{"formula": "orthorhombic CaO₃Zr", "xc": "HSE06", "unit-cell volume (20 atoms) [Å³]": 257.0}